Simulation summary

Ca2NiRhSn4 (Amm2)
functional: r²SCAN
shear modulus G: 36.5 GPa
Young's modulus: 93.1 GPa
Poisson ratio (ν): 0.28
mass per unit volume: 6.78 g/cc
bulk modulus under hydrostatic loading: 66.8 GPa
universal anisotropy index A^U: 0.74

TbCrB4 (Pbam)
functional: r²SCAN
shear modulus G: 211 GPa
Young's modulus: 472 GPa
Poisson ratio (ν): 0.12
mass per unit volume: 7.11 g/cc
bulk modulus under hydrostatic loading: 204 GPa
universal anisotropy index A^U: 0.07